{"compound": "tetragonal FK3O4Se", "space_group": "I4/mcm, No. 140", "method": "DFT-r2SCAN", "V_zz at the F nucleus [×10²¹ V/m²]": 0.68, "(V_xx − V_yy)/V_zz at the F site": 0.00}